Simulation summary

* Ni3AuAl2 in P6/mmm: PBEsol+DMFT electronic specific-heat coefficient γ 12.840 mJ/(mol K²)
* Zr3Mo3Ge2Si in P-62m, No. 189: PBEsol+DMFT electronic specific-heat coefficient γ 31.221 mJ/(mol K²)
* VZrInAl in P4mm, No. 99: PBEsol+DMFT electronic specific-heat coefficient γ 8.664 mJ/(mol K²)
* Ti6CoCu5 (0 0 1) surface in C2/m, No. 12, 6.3 Å thick film: PBEsol+DMFT electronic specific-heat coefficient γ 78.88 mJ/(mol K²)
* CrB-type vanadium monoboride (VB), uniaxial strain ∥ [100]: -0.75%: PBEsol+DMFT electronic specific-heat coefficient γ 1.786 mJ/(mol K²)
* Co2Cu2Al in R-3m, No. 166: PBEsol+DMFT electronic specific-heat coefficient γ 14.090 mJ/(mol K²)
* TaRu4Au in F-43m: PBEsol+DMFT electronic specific-heat coefficient γ 26.358 mJ/(mol K²)
* Ba2CuO3 in Immm, -1.5% biaxial strain in the (001) plane: PBEsol+DMFT electronic specific-heat coefficient γ 2.052 mJ/(mol K²)
* LaNiSn2 in Cmcm, No. 63: PBEsol+DMFT electronic specific-heat coefficient γ 5.144 mJ/(mol K²)
* TiW2Mn in F-43m: PBEsol+DMFT electronic specific-heat coefficient γ 5.768 mJ/(mol K²)
* TiRhIr2Al8 in P4/mmm: PBEsol+DMFT electronic specific-heat coefficient γ 13.40 mJ/(mol K²)
* ZrRu4Si3 in P4/mmm, No. 123: PBEsol+DMFT electronic specific-heat coefficient γ 4.056 mJ/(mol K²)
* V4CN in C2/m, on the lattice of Ta4CN: PBEsol+DMFT electronic specific-heat coefficient γ 15.282 mJ/(mol K²)
* CoNiAgIr in Pmm2, No. 25: PBEsol+DMFT electronic specific-heat coefficient γ 62.16 mJ/(mol K²)
* distrontium cuprate (Sr2CuO3) in Immm, No. 71: PBEsol+DMFT electronic specific-heat coefficient γ 2.724 mJ/(mol K²)
* TiCo5 in Cm, +1.5% biaxial strain in the (010) plane: PBEsol+DMFT electronic specific-heat coefficient γ 57.126 mJ/(mol K²)
* VCo3Ga2 (1 1 0) surface in P4/mmm, No. 123, 3.8 Å thick film: PBEsol+DMFT electronic specific-heat coefficient γ 57.702 mJ/(mol K²)
* Zr2PtCo3Si4 in P-4m2: PBEsol+DMFT electronic specific-heat coefficient γ 13.92 mJ/(mol K²)
* HfMnFeP2 in F222: PBEsol+DMFT electronic specific-heat coefficient γ 7.805 mJ/(mol K²)
* CoPdZn2 in P4/mmm, (110) surface, 8.2 Å film: PBEsol+DMFT electronic specific-heat coefficient γ 36.064 mJ/(mol K²)
* Ti8Co5Ir3 in I4/mmm, No. 139: PBEsol+DMFT electronic specific-heat coefficient γ 99.38 mJ/(mol K²)
* NbGa3 in I4/mmm, +0.8% uniaxial strain along [001]: PBEsol+DMFT electronic specific-heat coefficient γ 1.856 mJ/(mol K²)
* Mo2SSeTe2 in P3m1, No. 156: PBEsol+DMFT electronic specific-heat coefficient γ 1.818 mJ/(mol K²)
* Sr2Co3Ag4 in Fmmm, No. 69: PBEsol+DMFT (remark: not the ground state) electronic specific-heat coefficient γ 219.24 mJ/(mol K²)
* CrW3C2N2 in P3m1: PBEsol+DMFT electronic specific-heat coefficient γ 7.128 mJ/(mol K²)
* Rh2In2Sn in P4/mbm: PBEsol+DMFT electronic specific-heat coefficient γ 5.070 mJ/(mol K²)
* WMn2AlB4 in Pmmm, No. 47, cell parameters taken from CrMn2AlB4: PBEsol+DMFT electronic specific-heat coefficient γ 42.720 mJ/(mol K²)
* Zr3TiMoC4 in Cm, No. 8: PBEsol+DMFT (remark: doubtful: differences from other cells or methods may come from unequal k-meshes, smearings or other settings) electronic specific-heat coefficient γ 9.963 mJ/(mol K²)
* B11 TiAu in P4/nmm, No. 129, uniaxial strain ∥ [001]: -1.6%: PBEsol+DMFT electronic specific-heat coefficient γ 2.948 mJ/(mol K²)
* NdCoAsO (1 0 1) surface in P4/nmm, No. 129, 3.5 Å thick film: PBEsol+DMFT electronic specific-heat coefficient γ 5.072 mJ/(mol K²)
* NbZrW in Imma, No. 74: PBEsol+DMFT electronic specific-heat coefficient γ 5.766 mJ/(mol K²)
* FeGa2 in Pmmm, No. 47: PBEsol+DMFT electronic specific-heat coefficient γ 9.741 mJ/(mol K²)